Calculations on Cu₂PSn (Pmmn, #59) with DFT (r2SCAN) yield an energy above hull of 110 meV/atom, a cohesive energy of 3.59 eV/atom, a states at Fermi level of 0.42 per eV per atom, an unenhanced Sommerfeld coefficient of 3.96 mJ/(mol K²), a density of 7.05 g/cm³ and a formation energy with spin-orbit coupling of 0.019 eV/atom.
With DFT (r2SCAN), we obtain for amorphous cobalt-hafnium-silicon-boron alloy (73 at.% Co, 6 at.% Hf, 5 at.% Si and 16 at.% B) (remark: a learned potential made the glass) a vibrational entropy at 300 K of 3.19 k_B per atom and a zero-point energy of 46.4 meV/atom.